DFT results

When In1 N3 Sc2 in Immm, #71 (+0.8% biaxial strain in the (010) plane) is calculated with DFT (PBEsol), the volume is 11.8 Å³ per atom.
We ran r2SCAN meta-GGA on Ca3 Ce1 Np2 P6 in C2/m, #12 and found that its magnetisation is 0.24 T.
When Al1 In1 O3 in R-3, #148 (at 600 K) is calculated with r2SCAN meta-GGA, the frequency below which heat is carried (50%) is 77 cm-1 and the frequency below which heat is carried (90%) is 291 cm-1.
When Br2 I4 Rb2 Th1 in C2/m, #12 is calculated with r²SCAN+rVV10 shifted to the HSE06 gap, the onset of direct absorption at 1 per μm is 4.23 eV, the calculated onset above band gap is 0.24 eV, the onset of direct absorption at 10 per μm is 4.36 eV, the direct absorption at 589 nm is 0.00 per μm and the efficiency of an ideal solar cell 0.5 μm thick by direct absorption is 0.0 %.